Task: estimate the DFT-r2SCAN result for Co2GaAl in P4/mmm.
Answer: largest spin moment within a sphere 0.71 μB, mean spin splitting in the top 1 eV of filled states 0.052 eV, mean spin splitting in the bottom 1 eV of empty states 0.028 eV and best other order less best altermagnet 2.7 meV per magnetic atom

Q: What does DFT-PBEsol give for Cs2LiTlCl6 in Fm-3m ((001) in-plane biaxial strain of +1.5%, no out-of-plane cell relaxation)?
A: The energy relative to the unstrained cell is 1.881 meV/atom and the mean in-plane stress, positive in tension is 0.690 GPa.

Task: estimate the DFT-r2SCAN result for AgZn2Ga in Imm2.
Answer: interband ε2 (0.5 eV) 76, interband ε2 (0.75 eV) 92, interband ε2 (1 eV) 77, interband ε2 (1.25 eV) 49, interband ε2 (1.5 eV) 42 and interband ε2 (2 eV) 24

Q: What does DFT-r2SCAN give for RbTbP4O12 in P2_1/c?
A: The electron effective mass is 0.54 electron masses.

Task: estimate the DFT-r2SCAN result for NiCu3Al2 in Cmmm.
Answer: reflectance (450 nm) 56 %, reflectance (550 nm) 53 %, reflectance (633 nm) 46 % and reflectance (650 nm) 48 %

Task: estimate the r2SCAN with HSE06 band edges result for Cd on Ag's site in AgCd2GaS4 in Pmn21 (in the growth that favours it most) (remark: further charges may be stable).
Answer: formation energy with Fermi level at valence band top (charge +1) -1.28 eV and formation energy with Fermi level at valence band top (charge 0) 0.91 eV

Q: What does r2SCAN+rVV10 give for Y4BiAs2Te in P2/m?
A: The nearest neighbours (Y–As) is 2.89 Å, the nearest neighbours (Y–Bi) is 3.10 Å and the nearest neighbours (Y–Te) is 3.12 Å.

Q: What does DFT-r2SCAN give for the 193Ir Mössbauer spectrum of Ta2Ir3B5 in Imm2?
A: The mean isomer shift against Ir metal is 0.23 mm/s.

Task: estimate the DD-RSH-CAM result for O vacancy in delafossite CuRhO2 in R-3m.
Answer: transition level above valence band (+1/0) 1.09 eV, transition level below conduction band (+1/0) 1.50 eV, transition level above valence band (0/-1) 1.98 eV and transition level below conduction band (0/-1) 0.61 eV

Q: What does DFT-r2SCAN give for Mn in Cmcm?
A: The resistivity times mean free path along worst axis is 55.2 ×10⁻¹⁶ Ω m².

Q: What does r2SCAN+rVV10 give for a tetragonal Ta2Si(112)/rhombohedral Al4C3(0001) stack?
A: The shortest distance across is 2.20 Å and the interface dipole is 0.88 eV.

Q: What does DFT-PBEsol give for Pd4Sn2BiSb in F222?
A: The density is 10.05 g/cm³, the mean distance to the nearest neighbour is 2.709 Å, the lattice constant a is 6.911 Å, the lattice constant b is 8.574 Å, the lattice constant c is 11.09 Å and the mean distance from the Pd site to its 6 nearest neighbours is 2.760 Å.